Computed values

formula & symmetry & functional & result \\
\hline
hexagonal xenon & P6$_{3}$/mmc & PET-OMAD-S+D3(BJ) (machine-learned potential) & cell volume 110.1 Å³; number of atoms in the cell 2; volume per atom 55.06 Å³ \\
tetragonal Sr$_{2}$Lu$_{2}$O$_{5}$ (strontium lutetium oxide) & P4/mmm & DFT-PBEsol & cell volume (Z = 1) 141.7 Å³ \\
tetragonal Zr$_{4}$Ti$_{3}$NbGe$_{4}$ (zirconium titanium niobium germanide) & I$\bar{4}$2m & vdW-DF2 & cell volume (Z = 2) 466.5 Å³; volume per atom 19.44 Å³ \\
B1 holmium antimonide & - & r2SCAN+rVV10 & cell volume 230.4 Å³; number of formula units Z 4; volume per atom 28.80 Å³ \\
monoclinic MnFeF$_{6}$ (manganese iron fluoride) & P2$_{1}$/c & DFT-PBE & cell volume (Z = 2) 215.4 Å³ \\
monoclinic NaAsSe$_{2}$ & Cm & DFT-PBEsol & cell volume (8 atoms) 193.9 Å³ \\
tetragonal intermetallic TiWIr$_{6}$ & P4/mmm & PET-OMat-S (machine-learned potential) & cell volume (Z = 1) 117.1 Å³ \\
cubic Cs$_{2}$KRhCl$_{6}$ (cesium potassium rhodium chloride) & Fm$\bar{3}$m & DFT-r2SCAN & cell volume 1207 Å³; number of atoms in the cell 40 \\
WP2 & Cmc21 & DFT-PBEsol & cell volume (Z = 4) 174.2 Å³; volume per atom 14.52 Å³ \\
B-tantalum pentoxide & - & SevenNet-0 (machine-learned potential) & cell volume (28 atoms) 348.1 Å³; volume per atom 12.43 Å³ \\
tetragonal CaPd$_{2}$B$_{2}$C & I4/mmm & DFT-PBEsol & cell volume (12 atoms) 150.5 Å³ \\
Co2Ag & I4/mcm & EAM (force field) & cell volume (Z = 4) 173.5 Å³ \\
rhombohedral ordered Cd$_{0.5}$Zn$_{0.5}$Te & R3m & DFT-PBE & cell volume (hexagonal axes, 12 atoms) 394.6 Å³; volume per atom 32.88 Å³ \\
TiI2Cl & Amm2, #38 & r2SCAN+U+rVV10 & cell volume (Z = 4) 545.3 Å³ \\
triclinic Hg$_{2}$SiGePAs$_{3}$ & P1 & r2SCAN+D3(BJ)-ATM & cell volume 189.1 Å³; number of formula units Z 1; volume per atom 23.63 Å³ \\
tetragonal intermetallic LuTa$_{4}$Re$_{3}$Os$_{2}$ & P4/mmm & DFT-r2SCAN & cell volume (10 atoms) 165.6 Å³ \\
trigonal cesium nitrite & P3$_{1}$21 & DFT-HSE06 & cell volume (12 atoms) 251.0 Å³ \\
aluminum nitride & - & DFT-PBE & cell volume 42.69 Å³; number of formula units Z 2; volume per atom 10.67 Å³ \\
GeSiO4 & C2221 & DFT-PBEsol & cell volume 742.5 Å³; number of atoms in the cell 48; volume per atom 15.47 Å³ \\
Y3CNF2 & R-3m & DFT-r2SCAN & cell volume (hexagonal axes) 620.3 Å³; number of atoms in the cell 42 \\
tetragonal MgZr$_{4}$O$_{9}$ (magnesium zirconium oxide) & P4/n & DFT-HSE06 & cell volume (Z = 2) 317.2 Å³ \\
tetragonal Pb$_{2}$TeSe & P4/mmm & DFT-PBEsol & cell volume 123.5 Å³; number of formula units Z 1 \\
frankdicksonite (barium fluoride) & - & DFT-HSE06 & cell volume 239.2 Å³; number of atoms in the cell 12 \\
trigonal LiMg$_{3}$IrPtGa$_{2}$ & P$\bar{3}$m1 & r2SCAN+rVV10 & cell volume (16 atoms) 269.0 Å³ \\